crystal	space group	method	result
Ti6PdCd	Pm-3, #200	DFT (PBEsol)	unit cell volume (8 atoms) 130.0 Å³
CuAu3Ag2In4Sn2	Pmm2	DFT (PBEsol)	unit cell volume 263.3 Å³; number of atoms in the cell 12
KLiSe	P4/nmm, #129	DFT (PBEsol)	unit cell volume (6 atoms) 143.3 Å³
Nb2Pd	I4/mcm, #140	r²SCAN+D3(BJ)-ATM	unit cell volume (12 atoms) 207.4 Å³
KInSe2	I-42d, #122	r2SCAN meta-GGA	unit cell volume 524.0 Å³; number of formula units Z 4
AgBGeO4	I-4	DFT (PBEsol)	unit cell volume 165.7 Å³; number of formula units Z 2
Hf2VB6	R-3m, #166	DFT-LDA	unit cell volume (hexagonal axes, Z = 3) 241.7 Å³; volume per atom 8.950 Å³
YSb2	C2/m	r²SCAN+rVV10	unit cell volume (Z = 4) 330.6 Å³
InAl3P2As2	Amm2, #38	PET-OMat-S (machine-learned potential)	unit cell volume 375.5 Å³; number of formula units Z 2
Ba2SrCaSe4	Cmmm, #65	PBEsol0+SOC	unit cell volume 508.7 Å³; number of formula units Z 2; volume per atom 31.80 Å³
AuInSe2	I-42m, #121	r²SCAN+rVV10	unit cell volume 444.3 Å³; number of atoms in the cell 16
MoTaC2	R3m, #160	r2SCAN meta-GGA	unit cell volume (hexagonal axes, 12 atoms) 160.0 Å³; volume per atom 13.33 Å³
TaW5Mo2	I4/mmm, #139	SCAN+rVV10	unit cell volume 252.1 Å³; number of atoms in the cell 16
wurtzite AlSb	P63mc	PET-MAD-S 1.6 (machine-learned potential)	unit cell volume (4 atoms) 118.2 Å³
CuAuAg4	C2/m, #12	HISS	unit cell volume (Z = 2) 202.1 Å³
TiTaFe2	P4/mmm	r2SCAN meta-GGA	unit cell volume 55.12 Å³; number of formula units Z 1